First-principles data

At the DFT-r2SCAN level, SrMgZn2Ga (space group Imm2) shows an energy above the convex hull of 35 meV atom⁻¹, an E_coh of 2.15 eV/atom, a total DOS at the Fermi energy of 0.51 per eV per atom, a Sommerfeld parameter γ from the bare DOS at E_F of 6.00 mJ/(mol K²) and a ρ of 4.74 g/cm³.
According to DFT-r2SCAN, UNiZn (space group P6̄2m) has an energy above the convex hull of 46 meV atom⁻¹, an E_coh of 4.06 eV/atom, a total DOS at the Fermi energy of 0.63 per eV per atom, a Sommerfeld parameter γ from the bare DOS at E_F of 4.44 mJ/(mol K²), a ρ of 11.86 g/cm³ and a SOC-corrected formation energy of -0.230 eV/atom.
At the DFT-r2SCAN level, ZrFeZn₄ (space group F4̄3m) shows an energy above the convex hull of 114 meV atom⁻¹, an E_coh of 2.83 eV/atom, a total DOS at the Fermi energy of 0.38 per eV per atom, a Sommerfeld parameter γ from the bare DOS at E_F of 5.40 mJ/(mol K²) and a ρ of 7.68 g/cm³.
According to DFT-r2SCAN, BaSr₂Ga₂Si₂ (space group Immm) has an energy above the convex hull of 5 meV atom⁻¹, an E_coh of 3.52 eV/atom, a total DOS at the Fermi energy of 0.27 per eV per atom, a Sommerfeld parameter γ from the bare DOS at E_F of 4.48 mJ/(mol K²) and a ρ of 4.27 g/cm³.
According to r2SCAN+rVV10, CsFeTiSe₃ (space group P2₁/m) has an energy above the convex hull of 31 meV atom⁻¹, an E_coh of 4.26 eV/atom, a total DOS at the Fermi energy of 0.27 per eV per atom, a Sommerfeld parameter γ from the bare DOS at E_F of 3.78 mJ/(mol K²) and a ρ of 5.05 g/cm³.
At the DFT-r2SCAN level, CoAl₃ (space group Pnma) shows an energy above the convex hull of 16 meV atom⁻¹, an E_coh of 4.23 eV/atom, a total DOS at the Fermi energy of 0.24 per eV per atom, a Sommerfeld parameter γ from the bare DOS at E_F of 2.24 mJ/(mol K²) and a ρ of 4.14 g/cm³.
At the DFT-r2SCAN level, Ba₂In₂Al (space group C2/m) shows an energy above the convex hull of 24 meV atom⁻¹, an E_coh of 2.99 eV/atom, a total DOS at the Fermi energy of 0.44 per eV per atom, a Sommerfeld parameter γ from the bare DOS at E_F of 5.15 mJ/(mol K²) and a ρ of 5.03 g/cm³.
According to DFT-r2SCAN, BaZn₆Ge₂ (space group P4/mmm) has an energy above the convex hull of 88 meV atom⁻¹, an E_coh of 2.26 eV/atom, a total DOS at the Fermi energy of 0.22 per eV per atom, a Sommerfeld parameter γ from the bare DOS at E_F of 4.68 mJ/(mol K²) and a ρ of 6.70 g/cm³.
According to DFT-r2SCAN, MgNiAl (space group Imma) has an energy above the convex hull of 75 meV atom⁻¹, an E_coh of 3.69 eV/atom, a total DOS at the Fermi energy of 0.31 per eV per atom, a Sommerfeld parameter γ from the bare DOS at E_F of 2.22 mJ/(mol K²) and a ρ of 4.16 g/cm³.
According to DFT-r2SCAN, La3Rh3Sn (space group Cmcm) has an energy above the convex hull of 69 meV atom⁻¹, an E_coh of 5.28 eV/atom, a total DOS at the Fermi energy of 0.84 per eV per atom, a Sommerfeld parameter γ from the bare DOS at E_F of 13.86 mJ/(mol K²), a ρ of 8.50 g/cm³ and a SOC-corrected formation energy of -0.796 eV/atom.
According to DFT-r2SCAN, ScZr₂Fe₄Ge₄ (space group Immm) has an energy above the convex hull of 24 meV atom⁻¹, an E_coh of 5.01 eV/atom, a total DOS at the Fermi energy of 0.49 per eV per atom, a Sommerfeld parameter γ from the bare DOS at E_F of 12.6 mJ/(mol K²) and a ρ of 7.10 g/cm³.
According to DFT-r2SCAN, LaIr₅ (space group P6/mmm) has an energy above the convex hull of 81 meV atom⁻¹, an E_coh of 6.90 eV/atom, a total DOS at the Fermi energy of 1.24 per eV per atom, a Sommerfeld parameter γ from the bare DOS at E_F of 17.58 mJ/(mol K²), a ρ of 17.11 g/cm³ and a SOC-corrected formation energy of -0.333 eV/atom.
At the DFT-r2SCAN level, Zr₃Pd₂Ga₄ (space group C2/m) shows an energy above the convex hull of 50 meV atom⁻¹, an E_coh of 4.78 eV/atom, a total DOS at the Fermi energy of 0.60 per eV per atom, a Sommerfeld parameter γ from the bare DOS at E_F of 12.69 mJ/(mol K²) and a ρ of 8.13 g/cm³.
At the r2SCAN+rVV10 level, Ba₃Pt₂Sb₄ (space group C2/m) shows an energy above the convex hull of 23 meV atom⁻¹, an E_coh of 4.38 eV/atom, a total DOS at the Fermi energy of 0.27 per eV per atom, a Sommerfeld parameter γ from the bare DOS at E_F of 5.76 mJ/(mol K²), a ρ of 7.66 g/cm³ and a SOC-corrected formation energy of -1.012 eV/atom.
At the DFT-r2SCAN level, MgCu₄P₂ (space group R3̄m) shows an energy above the convex hull of 66 meV atom⁻¹, an E_coh of 3.64 eV/atom, a total DOS at the Fermi energy of 0.15 per eV per atom, a Sommerfeld parameter γ from the bare DOS at E_F of 2.45 mJ/(mol K²) and a ρ of 5.91 g/cm³.
According to DFT-r2SCAN, Sc₃CoGe₃ (space group C2/m) has an energy above the convex hull of 4 meV atom⁻¹, an E_coh of 4.87 eV/atom, a total DOS at the Fermi energy of 0.43 per eV per atom, a Sommerfeld parameter γ from the bare DOS at E_F of 7.14 mJ/(mol K²) and a ρ of 5.56 g/cm³.
According to DFT-r2SCAN, YMoC₂ (space group Pnma) has an energy above the convex hull of 29 meV atom⁻¹, an E_coh of 6.61 eV/atom, a total DOS at the Fermi energy of 0.33 per eV per atom, a Sommerfeld parameter γ from the bare DOS at E_F of 3.12 mJ/(mol K²) and a ρ of 6.66 g/cm³.
At the DFT-r2SCAN level, Ba₄La₂Cu₇O₁₅ (space group Cmmm) shows an energy above the convex hull of 2 meV atom⁻¹, an E_coh of 5.01 eV/atom, a total DOS at the Fermi energy of 0.20 per eV per atom, a Sommerfeld parameter γ from the bare DOS at E_F of 12.9 mJ/(mol K²) and a ρ of 6.47 g/cm³.
At the DFT-r2SCAN level, Sr₃MgAg₃ (space group C2/m) shows an energy above the convex hull of 14 meV atom⁻¹, an E_coh of 2.50 eV/atom, a total DOS at the Fermi energy of 0.52 per eV per atom, a Sommerfeld parameter γ from the bare DOS at E_F of 8.54 mJ/(mol K²) and a ρ of 4.76 g/cm³.
At the DFT-r2SCAN level, LaAu2Al4Ge (space group P4/nmm) shows an energy above the convex hull of 0.0 meV atom⁻¹, an E_coh of 4.30 eV/atom, a total DOS at the Fermi energy of 0.19 per eV per atom, a Sommerfeld parameter γ from the bare DOS at E_F of 3.60 mJ/(mol K²), a ρ of 7.59 g/cm³ and a SOC-corrected formation energy of -0.708 eV/atom.
According to DFT-r2SCAN, Mg₆NiCu (space group Amm2) has an energy above the convex hull of 97 meV atom⁻¹, an E_coh of 2.34 eV/atom, a total DOS at the Fermi energy of 0.37 per eV per atom, a Sommerfeld parameter γ from the bare DOS at E_F of 6.96 mJ/(mol K²) and a ρ of 3.08 g/cm³.
At the DFT-r2SCAN level, YSc₂ (space group C2/m) shows an energy above the convex hull of 38 meV atom⁻¹, an E_coh of 4.02 eV/atom, a total DOS at the Fermi energy of 0.77 per eV per atom, a Sommerfeld parameter γ from the bare DOS at E_F of 5.43 mJ/(mol K²) and a ρ of 3.57 g/cm³.
According to DFT-r2SCAN, HfRhSn (space group F4̄3m) has an energy above the convex hull of 24 meV atom⁻¹, an E_coh of 5.77 eV/atom, a total DOS at the Fermi energy of 1.19 per eV per atom, a Sommerfeld parameter γ from the bare DOS at E_F of 8.43 mJ/(mol K²), a ρ of 10.62 g/cm³ and a SOC-corrected formation energy of -0.749 eV/atom.
According to r2SCAN+rVV10, Sr2AuP2 (space group C2/m) has an energy above the convex hull of 71 meV atom⁻¹, an E_coh of 4.02 eV/atom, a total DOS at the Fermi energy of 0.04 per eV per atom, a Sommerfeld parameter γ from the bare DOS at E_F of 0.50 mJ/(mol K²), a ρ of 5.94 g/cm³ and a SOC-corrected formation energy of -1.066 eV/atom.
At the DFT-r2SCAN level, La₅Pd₆ (space group Cmmm) shows an energy above the convex hull of 18 meV atom⁻¹, an E_coh of 4.86 eV/atom, a total DOS at the Fermi energy of 0.69 per eV per atom, a Sommerfeld parameter γ from the bare DOS at E_F of 17.8 mJ/(mol K²) and a ρ of 8.08 g/cm³.
In the lab, Pa (I4/mmm) shows a cohesive energy of 607 kJ/mol (enthalpy of atomisation at 298.15 K) and a Sommerfeld coefficient of 5 mJ/(mol K²) (single crystal, small sample calorimetry). In the lab, Pa (alpha, body-centred tetragonal, I4/mmm) shows a density of 15.37 g/cm³. At the DFT-r2SCAN level, Pa (space group Fm-3m) shows an energy above the convex hull of 32 meV atom⁻¹, an E_coh of 6.34 eV/atom, a total DOS at the Fermi energy of 1.51 per eV per atom, a Sommerfeld parameter γ from the bare DOS at E_F of 3.57 mJ/(mol K²), a ρ of 15.28 g/cm³ and a SOC-corrected formation energy of 0.031 eV/atom.
According to DFT-r2SCAN, LaNiAs2 (space group P4/nmm) has an energy above the convex hull of 71 meV atom⁻¹, an E_coh of 4.58 eV/atom, a total DOS at the Fermi energy of 0.83 per eV per atom, a Sommerfeld parameter γ from the bare DOS at E_F of 7.80 mJ/(mol K²) and a ρ of 7.05 g/cm³.
At the DFT-r2SCAN level, Ca₂Au₃GaAl₄ (space group P4̄m2) shows an energy above the convex hull of 25 meV atom⁻¹, an E_coh of 3.80 eV/atom, a total DOS at the Fermi energy of 0.41 per eV per atom, a Sommerfeld parameter γ from the bare DOS at E_F of 9.6 mJ/(mol K²), a ρ of 7.05 g/cm³ and a SOC-corrected formation energy of -0.659 eV/atom.
According to DFT-r2SCAN, LaMn₆As₄ (space group P6̄m2) has an energy above the convex hull of 94 meV atom⁻¹, an E_coh of 3.72 eV/atom, a total DOS at the Fermi energy of 0.38 per eV per atom, a Sommerfeld parameter γ from the bare DOS at E_F of 9.8 mJ/(mol K²) and a ρ of 6.62 g/cm³.
At the DFT-r2SCAN level, Mn₄Pt₁₅Ga (space group P4/mmm) shows an energy above the convex hull of 6 meV atom⁻¹, an E_coh of 5.55 eV/atom, a total DOS at the Fermi energy of 0.74 per eV per atom, a Sommerfeld parameter γ from the bare DOS at E_F of 34.6 mJ/(mol K²), a ρ of 17.87 g/cm³ and a SOC-corrected formation energy of -0.477 eV/atom.
According to DFT-r2SCAN, NbCoIrGa (space group I-4m2) has an energy above the convex hull of 80 meV atom⁻¹, an E_coh of 5.69 eV/atom, a total DOS at the Fermi energy of 0.24 per eV per atom, a Sommerfeld parameter γ from the bare DOS at E_F of 2.32 mJ/(mol K²), a ρ of 12.29 g/cm³ and a SOC-corrected formation energy of -0.407 eV/atom.
At the DFT-r2SCAN level, Zr4AgZn (space group P4/mmm) shows an energy above the convex hull of 5 meV atom⁻¹, an E_coh of 4.67 eV/atom, a total DOS at the Fermi energy of 0.81 per eV per atom, a Sommerfeld parameter γ from the bare DOS at E_F of 11.46 mJ/(mol K²) and a ρ of 7.15 g/cm³.